At the HSE06 + spin-orbit coupling level, positive charge carriers (holes) in ZnH₂Se₂O₈ (space group #14) (remark: The holes are so heavy that they may hop rather than move in bands, which the calculation assumes) shows a S (900 K, doping 1e+18 cm⁻³) of 845 μV/K, a S (900 K, doping 1e+19 cm⁻³) of 647 μV/K, a S (900 K, doping 1e+20 cm⁻³) of 448 μV/K and a S (900 K, doping 1e+21 cm⁻³) of 252 μV/K.
According to HSE06 + spin-orbit coupling, electrons in ZnGa2Se4 (space group P-42m) has a S (900 K, doping 1e+18 cm⁻³) of -440 μV/K, a S (900 K, doping 1e+19 cm⁻³) of -254 μV/K and a S (900 K, doping 1e+20 cm⁻³) of -135 μV/K.
At the r2SCAN + spin-orbit coupling level, positive charge carriers (holes) in Ti₂FeNiSb₂ (space group #160) (remark: The undoped crystal's own electrons and holes change the coefficient by 10 μV/K or more up to 10¹⁹ per cm³ at 900 K, and the second set's often at heavier doping and lower temperature too. Those values hang on the gap, and on giving electrons and holes the same relaxation time. HSE06 gives these bands a gap of 1.50 eV) shows a S (900 K, doping 1e+18 cm⁻³) of 338 μV/K, a S (900 K, doping 1e+19 cm⁻³) of 591 μV/K, a S (900 K, doping 1e+20 cm⁻³) of 424 μV/K and a S (900 K, doping 1e+21 cm⁻³) of 236 μV/K.
At the r2SCAN + spin-orbit coupling level, conduction electrons in YAsTe (space group #62) (remark: The undoped crystal's own electrons and holes change the coefficient by 10 μV/K or more up to 10²⁰ per cm³ at 300 K, up to 10²⁰ at 600 K and up to 10²⁰ at 900 K, and the second set's often at heavier doping and lower temperature too. Those values hang on the overlap, and on giving electrons and holes the same relaxation time. r2SCAN can close a real gap. HSE06 gives these bands no gap) shows a S (900 K, doping 1e+18 cm⁻³) of -39 μV/K, a S (900 K, doping 1e+19 cm⁻³) of -39 μV/K, a S (900 K, doping 1e+20 cm⁻³) of -42 μV/K and a S (900 K, doping 1e+21 cm⁻³) of -57 μV/K.
At the r2SCAN + spin-orbit coupling level, positive charge carriers (holes) in Ge₇Si₂₅ (space group #1) (remark: The undoped crystal's own electrons and holes change the coefficient by 10 μV/K or more up to 10¹⁸ per cm³ at 600 K and up to 10¹⁹ at 900 K, and the second set's often at heavier doping and lower temperature too. Those values hang on the gap, and on giving electrons and holes the same relaxation time. r2SCAN usually makes a gap too narrow. HSE06 gives these bands a gap of 1.03 eV) shows a S (900 K, doping 1e+18 cm⁻³) of 158 μV/K, a S (900 K, doping 1e+19 cm⁻³) of 404 μV/K, a S (900 K, doping 1e+20 cm⁻³) of 243 μV/K and a S (900 K, doping 1e+21 cm⁻³) of 87 μV/K.
According to HSE06 + spin-orbit coupling, positive charge carriers (holes) in KCaF₃ (space group #62) (remark: The holes are so heavy that they may hop rather than move in bands, which the calculation assumes) has a S (900 K, doping 1e+18 cm⁻³) of 976 μV/K, a S (900 K, doping 1e+19 cm⁻³) of 778 μV/K, a S (900 K, doping 1e+20 cm⁻³) of 580 μV/K and a S (900 K, doping 1e+21 cm⁻³) of 382 μV/K.
According to r2SCAN + spin-orbit coupling, positive charge carriers (holes) in Bi₁₀O₁₂(SeO₄)₃ (space group #5) (remark: The holes are so heavy that they may hop rather than move in bands, which the calculation assumes) has a S (900 K, doping 1e+18 cm⁻³) of 797 μV/K, a S (900 K, doping 1e+19 cm⁻³) of 598 μV/K, a S (900 K, doping 1e+20 cm⁻³) of 400 μV/K and a S (900 K, doping 1e+21 cm⁻³) of 201 μV/K.
According to r2SCAN + spin-orbit coupling, electrons in CuPt-ordered In2AsP (space group R3m) (remark: The undoped crystal's own electrons and holes change the coefficient by 10 μV/K or more up to 10¹⁸ per cm³ at 900 K, and the second set's often at heavier doping and lower temperature too. Those values hang on the gap, and on giving electrons and holes the same relaxation time. r2SCAN usually makes a gap too narrow. HSE06 gives these bands a gap of 0.74 eV) has a S (900 K, doping 1e+18 cm⁻³) of -226 μV/K and a S (900 K, doping 1e+19 cm⁻³) of -120 μV/K.
According to HSE06 + spin-orbit coupling, conduction electrons in Rb₂Se₂ (space group #189) has a S (900 K, doping 1e+18 cm⁻³) of -659 μV/K, a S (900 K, doping 1e+19 cm⁻³) of -462 μV/K, a S (900 K, doping 1e+20 cm⁻³) of -273 μV/K and a S (900 K, doping 1e+21 cm⁻³) of -116 μV/K.
According to HSE06 + spin-orbit coupling, conduction electrons in ZnInON (space group #26) has a S (900 K, doping 1e+18 cm⁻³) of -386 μV/K, a S (900 K, doping 1e+19 cm⁻³) of -200 μV/K and a S (900 K, doping 1e+20 cm⁻³) of -71 μV/K.
At the HSE06 + spin-orbit coupling level, positive charge carriers (holes) in layered LiRhO₂ shows a S (900 K, doping 1e+18 cm⁻³) of 879 μV/K, a S (900 K, doping 1e+19 cm⁻³) of 681 μV/K, a S (900 K, doping 1e+20 cm⁻³) of 483 μV/K and a S (900 K, doping 1e+21 cm⁻³) of 285 μV/K.
According to r2SCAN + spin-orbit coupling, positive charge carriers (holes) in Ba₂Ca₃Bi₄ (space group #14) (remark: The undoped crystal's own electrons and holes change the coefficient by 10 μV/K or more up to 10¹⁸ per cm³ at 300 K, up to 10¹⁹ at 600 K and up to 10²⁰ at 900 K, and the second set's often at heavier doping and lower temperature too. Those values hang on the gap, and on giving electrons and holes the same relaxation time. r2SCAN usually makes a gap too narrow. HSE06 gives these bands a gap of 0.31 eV) has a S (900 K, doping 1e+18 cm⁻³) of 113 μV/K, a S (900 K, doping 1e+19 cm⁻³) of 121 μV/K, a S (900 K, doping 1e+20 cm⁻³) of 154 μV/K and a S (900 K, doping 1e+21 cm⁻³) of 46 μV/K.
At the HSE06 + spin-orbit coupling level, positive charge carriers (holes) in UO₂F₂ (space group #166) shows a S (900 K, doping 1e+18 cm⁻³) of 800 μV/K, a S (900 K, doping 1e+19 cm⁻³) of 602 μV/K, a S (900 K, doping 1e+20 cm⁻³) of 404 μV/K and a S (900 K, doping 1e+21 cm⁻³) of 210 μV/K.
At the HSE06 + spin-orbit coupling level, holes in CuAl3Se5 (space group P1) shows a S (900 K, doping 1e+18 cm⁻³) of 762 μV/K, a S (900 K, doping 1e+19 cm⁻³) of 564 μV/K, a S (900 K, doping 1e+20 cm⁻³) of 368 μV/K and a S (900 K, doping 1e+21 cm⁻³) of 186 μV/K.
According to HSE06 + spin-orbit coupling, positive charge carriers (holes) in CsHSi₂O₅ (space group #62) (remark: The holes are so heavy that they may hop rather than move in bands, which the calculation assumes) has a S (900 K, doping 1e+18 cm⁻³) of 836 μV/K, a S (900 K, doping 1e+19 cm⁻³) of 637 μV/K, a S (900 K, doping 1e+20 cm⁻³) of 439 μV/K and a S (900 K, doping 1e+21 cm⁻³) of 241 μV/K.
At the r2SCAN + spin-orbit coupling level, positive charge carriers (holes) in RbNaMgP₂O₇ (space group #36) shows a S (900 K, doping 1e+18 cm⁻³) of 798 μV/K, a S (900 K, doping 1e+19 cm⁻³) of 600 μV/K, a S (900 K, doping 1e+20 cm⁻³) of 401 μV/K and a S (900 K, doping 1e+21 cm⁻³) of 199 μV/K.
According to r2SCAN + spin-orbit coupling, conduction electrons in AgCuInGaTe₄ (space group #82) (remark: The undoped crystal's own electrons and holes change the coefficient by 10 μV/K or more up to 10¹⁸ per cm³ at 900 K, and the second set's often at heavier doping and lower temperature too. Those values hang on the gap, and on giving electrons and holes the same relaxation time. r2SCAN usually makes a gap too narrow. HSE06 gives these bands a gap of 0.90 eV) has a S (900 K, doping 1e+18 cm⁻³) of -235 μV/K, a S (900 K, doping 1e+19 cm⁻³) of -200 μV/K and a S (900 K, doping 1e+20 cm⁻³) of -141 μV/K.
At the r2SCAN + spin-orbit coupling level, positive charge carriers (holes) in ordered BaZr₀.₅Ti₀.₅S₃ (space group #166) (remark: The undoped crystal's own electrons and holes change the coefficient by 10 μV/K or more up to 10¹⁸ per cm³ at 300 K, up to 10¹⁹ at 600 K and up to 10²⁰ at 900 K, and the second set's often at heavier doping and lower temperature too. Those values, of which some even have their sign reversed, hang on the gap, and on giving electrons and holes the same relaxation time. r2SCAN usually makes a gap too narrow. HSE06 gives these bands a gap of 0.64 eV) shows a S (900 K, doping 1e+18 cm⁻³) of -52 μV/K, a S (900 K, doping 1e+20 cm⁻³) of 230 μV/K and a S (900 K, doping 1e+21 cm⁻³) of 153 μV/K.
At the r2SCAN + spin-orbit coupling level, conduction electrons in Ga₂Te₃ (space group #109) (remark: The undoped crystal's own electrons and holes change the coefficient by 10 μV/K or more up to 10¹⁸ per cm³ at 900 K, and the second set's often at heavier doping and lower temperature too. Those values hang on the gap, and on giving electrons and holes the same relaxation time. r2SCAN usually makes a gap too narrow. HSE06 gives these bands a gap of 1.41 eV) shows a S (900 K, doping 1e+18 cm⁻³) of -635 μV/K, a S (900 K, doping 1e+19 cm⁻³) of -469 μV/K, a S (900 K, doping 1e+20 cm⁻³) of -276 μV/K and a S (900 K, doping 1e+21 cm⁻³) of -101 μV/K.
According to HSE06 + spin-orbit coupling, electrons in CuNbO3 (space group P21/c) has a S (900 K, doping 1e+18 cm⁻³) of -742 μV/K, a S (900 K, doping 1e+19 cm⁻³) of -544 μV/K, a S (900 K, doping 1e+20 cm⁻³) of -350 μV/K and a S (900 K, doping 1e+21 cm⁻³) of -176 μV/K.
At the r2SCAN + spin-orbit coupling level, positive charge carriers (holes) in Rb₂AgAsS₄ (space group #2) shows a S (900 K, doping 1e+18 cm⁻³) of 790 μV/K, a S (900 K, doping 1e+19 cm⁻³) of 592 μV/K, a S (900 K, doping 1e+20 cm⁻³) of 394 μV/K and a S (900 K, doping 1e+21 cm⁻³) of 199 μV/K.
At the r2SCAN + spin-orbit coupling level, electrons in K2Sn(OH)6 (space group R-3) shows a S (900 K, doping 1e+18 cm⁻³) of -530 μV/K, a S (900 K, doping 1e+19 cm⁻³) of -333 μV/K and a S (900 K, doping 1e+20 cm⁻³) of -152 μV/K.
At the HSE06 + spin-orbit coupling level, electrons in AsTeSe3 (space group P21/m) shows a S (900 K, doping 1e+18 cm⁻³) of 5 μV/K, a S (900 K, doping 1e+19 cm⁻³) of 5 μV/K, a S (900 K, doping 1e+20 cm⁻³) of 6 μV/K and a S (900 K, doping 1e+21 cm⁻³) of 10 μV/K.
At the r2SCAN + spin-orbit coupling level, conduction electrons in Bi₂Sb₂S₃ (space group #166) (remark: The undoped crystal's own electrons and holes change the coefficient by 10 μV/K or more up to 10¹⁸ per cm³ at 300 K, up to 10¹⁹ at 600 K and up to 10²⁰ at 900 K, and the second set's often at heavier doping and lower temperature too. Those values hang on the gap, and on giving electrons and holes the same relaxation time. r2SCAN usually makes a gap too narrow. HSE06 gives these bands a gap of 0.20 eV) shows a S (900 K, doping 1e+18 cm⁻³) of -40 μV/K, a S (900 K, doping 1e+19 cm⁻³) of -59 μV/K, a S (900 K, doping 1e+20 cm⁻³) of -168 μV/K and a S (900 K, doping 1e+21 cm⁻³) of -99 μV/K.
According to HSE06 + spin-orbit coupling, positive charge carriers (holes) in SrSn₂As₂ (space group #166) has a S (900 K, doping 1e+18 cm⁻³) of -78 μV/K, a S (900 K, doping 1e+19 cm⁻³) of -56 μV/K and a S (900 K, doping 1e+20 cm⁻³) of 101 μV/K.
At the r2SCAN + spin-orbit coupling level, conduction electrons in Sr₆Se₅ (space group #12) (remark: The undoped crystal's own electrons and holes change the coefficient by 10 μV/K or more up to 10¹⁹ per cm³ at 600 K and up to 10²⁰ at 900 K, and the second set's often at heavier doping and lower temperature too. Those values hang on the gap, and on giving electrons and holes the same relaxation time. r2SCAN usually makes a gap too narrow. HSE06 gives these bands a gap of 0.71 eV) shows a S (900 K, doping 1e+18 cm⁻³) of -262 μV/K, a S (900 K, doping 1e+19 cm⁻³) of -268 μV/K, a S (900 K, doping 1e+20 cm⁻³) of -246 μV/K and a S (900 K, doping 1e+21 cm⁻³) of -91 μV/K.
According to r2SCAN + spin-orbit coupling, positive charge carriers (holes) in Bi₂WO₆ (space group #136) has a S (900 K, doping 1e+18 cm⁻³) of 714 μV/K, a S (900 K, doping 1e+19 cm⁻³) of 518 μV/K, a S (900 K, doping 1e+20 cm⁻³) of 328 μV/K and a S (900 K, doping 1e+21 cm⁻³) of 172 μV/K.
At the r2SCAN + spin-orbit coupling level, electrons in LaMoN3 (space group C2/c) shows a S (900 K, doping 1e+18 cm⁻³) of -794 μV/K, a S (900 K, doping 1e+19 cm⁻³) of -596 μV/K, a S (900 K, doping 1e+20 cm⁻³) of -397 μV/K and a S (900 K, doping 1e+21 cm⁻³) of -201 μV/K.
According to r2SCAN + spin-orbit coupling, positive charge carriers (holes) in La₂Zr₂O₅S₂ (space group #139) has a S (900 K, doping 1e+18 cm⁻³) of 713 μV/K, a S (900 K, doping 1e+19 cm⁻³) of 516 μV/K, a S (900 K, doping 1e+20 cm⁻³) of 323 μV/K and a S (900 K, doping 1e+21 cm⁻³) of 167 μV/K.
According to r2SCAN + spin-orbit coupling, conduction electrons in RbSc(SO₄)₂ (space group #164) has a S (900 K, doping 1e+18 cm⁻³) of -727 μV/K, a S (900 K, doping 1e+19 cm⁻³) of -529 μV/K, a S (900 K, doping 1e+20 cm⁻³) of -334 μV/K and a S (900 K, doping 1e+21 cm⁻³) of -164 μV/K.
According to r2SCAN + spin-orbit coupling, positive charge carriers (holes) in CdC₂H₃PO₃·H₂O (space group #31) has a S (900 K, doping 1e+18 cm⁻³) of 778 μV/K, a S (900 K, doping 1e+19 cm⁻³) of 579 μV/K, a S (900 K, doping 1e+20 cm⁻³) of 382 μV/K and a S (900 K, doping 1e+21 cm⁻³) of 193 μV/K.
According to r2SCAN + spin-orbit coupling, positive charge carriers (holes) in BaCl₂·2H₂O (space group #14) (remark: The holes are so heavy that they may hop rather than move in bands, which the calculation assumes) has a S (900 K, doping 1e+18 cm⁻³) of 830 μV/K, a S (900 K, doping 1e+19 cm⁻³) of 632 μV/K, a S (900 K, doping 1e+20 cm⁻³) of 434 μV/K and a S (900 K, doping 1e+21 cm⁻³) of 239 μV/K.